Computed values

CuGd2O4 [I4/mmm] | revPBE+D3 | cell volume (14 atoms) 177.9 Å³ | volume per atom 12.71 Å³
Al3Ga3P2As4 [P3m1] | GFN1-xTB (tight binding) | cell volume 269.1 Å³ | number of formula units Z 1
Al4IrY [Pmma] | DFT (r2SCAN) | cell volume 217.2 Å³ | number of atoms in the cell 12 | volume per atom 18.10 Å³
Fe5Ni2 [C2/m] | EAM (force field) | cell volume 160.8 Å³ | number of formula units Z 2
Nb2PtAu [Cmmm] | MACE-MPA-0 (machine-learned potential) | cell volume (8 atoms) 136.0 Å³ | volume per atom 17.00 Å³
Li4AsF [R-3m] | DFT (PBE) | cell volume (hexagonal axes) 245.7 Å³ | number of atoms in the cell 18 | volume per atom 13.65 Å³
HgNa2SiS2Se2 [Fmm2] | DFT (PBEsol) | cell volume (32 atoms) 828.9 Å³ | volume per atom 25.90 Å³
Y6Mg9Co2 [Pnnm] | DFT (r2SCAN) | cell volume (34 atoms) 838.4 Å³
Ti4CBi2N [P-3m1] | DFT (r2SCAN) | cell volume 125.2 Å³ | number of atoms in the cell 8 | volume per atom 15.65 Å³
Lu3O3ICl2 [C2/m] | r²SCAN+rVV10 | cell volume (Z = 4) 724.3 Å³
zinc-blende CdTe [F-43m] | r²SCAN+rVV10 | cell volume 277.2 Å³ | number of atoms in the cell 8 | volume per atom 34.65 Å³
FeBe26Se27 [F-43m] | DFT (r2SCAN) | cell volume (216 atoms) 3769 Å³
SnPt3Ca2 [P6/mmm] | DFT (r2SCAN) | cell volume (Z = 2) 270.4 Å³
Zn2CdS2Te [Imm2] | MACE-MPA-0 (machine-learned potential) | cell volume (12 atoms) 299.4 Å³
rutile TiO2 [P42/mnm] | DFT (LDA) | cell volume 60.36 Å³ | number of formula units Z 2 | volume per atom 10.06 Å³
NbRu2N3 [P-3m1] | DFT (PBE) | cell volume (Z = 1) 60.47 Å³ | volume per atom 10.08 Å³
HfO2 [C2/m] | DFT (PBE) | cell volume (24 atoms) 347.2 Å³ | volume per atom 14.47 Å³
CdZnO2HF [R-3m] | HSE06+D3 | cell volume (hexagonal axes) 381.2 Å³ | number of atoms in the cell 36 | volume per atom 10.59 Å³
ScTaO4 [I-4m2] | WC | cell volume (Z = 2) 156.9 Å³ | volume per atom 13.08 Å³
Ni8GeSi7 [Cm] | MACE-MPA-0 (machine-learned potential) | cell volume (32 atoms) 392.8 Å³ | volume per atom 12.28 Å³
NiAuZn2 [P4/mmm] | DFT (PBE) | cell volume 56.51 Å³ | number of formula units Z 1
ilmenite CdSnO3 [R-3] | DFT (PBEsol) | cell volume (hexagonal axes) 391.8 Å³ | number of formula units Z 6
In8WSSe6 [P3m1] | r²SCAN+rVV10 | cell volume (Z = 1) 447.5 Å³ | volume per atom 27.97 Å³
ZnCoRhTa [I-4m2] | DFT (r2SCAN) | cell volume (8 atoms) 108.7 Å³
ZrAl2BaO6 [P4/mmm] | DFT (PBE) | cell volume 107.9 Å³ | number of formula units Z 1
Be4MgCN2 [R-3m] | DFT (r2SCAN) | cell volume (hexagonal axes) 174.5 Å³ | number of atoms in the cell 24
CaCs2F4 [I4/mmm] | r²SCAN+rVV10 | cell volume (Z = 2) 292.9 Å³
PdYF5 [P-1] | DFT (r2SCAN) | cell volume (Z = 1) 115.0 Å³ | volume per atom 16.43 Å³
M'-TaYO4 | SevenNet-0 (machine-learned potential) | cell volume 152.6 Å³ | number of atoms in the cell 12
SnSiP2 [P212121] | r²SCAN+rVV10 | cell volume 335.8 Å³ | number of atoms in the cell 16
FeOs2RuAl8 [Pm] | DFT (PBEsol) | cell volume 163.6 Å³ | number of formula units Z 1 | volume per atom 13.63 Å³
Hf3Pb3N8 [Imm2] | DFT (r2SCAN) | cell volume 402.0 Å³ | number of formula units Z 2